Simulation summary

* C10H6S2 in P-1, triclinic: HSE06+D3 longest distance from S to its first shell of neighbours 1.728 Å
* RbHS in P21/m, +1.5% biaxial strain in the (010) plane: r²SCAN longest distance from S to its first shell of neighbours 1.345 Å